We ran r²SCAN on CuLi₃O₃ (P4₂/mnm) and found that its highest polar longitudinal frequency is 703 cm-1.
We ran PET-MAD-S 1.6 (machine-learned potential) on Ac2AsH2Br (P-3m1) and found that its volume is 22.9 Å³ per atom.
We ran r²SCAN on the (101̄0) surface of RhLiSe₂ (P3̄m1) (t_film = 6.5 Å) and found that its calculated band gap is 0.25 eV.
We ran r²SCAN on Bi₂NdO₄Cl (P4/mmm) (at a temperature of 300 K) and found that its lattice thermal conductivity is 5.7 W/(m K), its isotopically pure lattice thermal conductivity is 5.7 W/(m K), its lattice thermal conductivity in 100 nm grains is 4.4 W/(m K), its lattice thermal diffusivity is 2.8 mm²/s, its isochoric heat capacity is 2.04 MJ/(m³ K) and its heat capacity weighted anharmonic linewidth percent of frequency is 3.1.